Ga₃Zn₃Rb₂As₆ (R32, #155) by PBEsol => volume of the conventional unit cell (hexagonal axes) 1027 Å³, number of formula units Z 3, volume per atom 24.45 Å³
Ir₃MnNb₂ (P2/m, #10) by PET-OMat-S (machine-learned potential) => volume of the conventional unit cell 90.86 Å³, number of formula units Z 1
HfY₂O₅ (Cmcm, #63) by PET-MAD-S 1.6 (machine-learned potential) => volume of the conventional unit cell (32 atoms) 496.0 Å³, volume per atom 15.50 Å³
FeNaO₃ (Pnma, #62) by PBE => volume of the conventional unit cell (20 atoms) 195.6 Å³, volume per atom 9.780 Å³